Computed values

HSE06 hybrid DFT predicts that MoCu6Al [P4/mmm] has a unit-cell volume of 102.6 Å³ and a number of formula units Z of 1.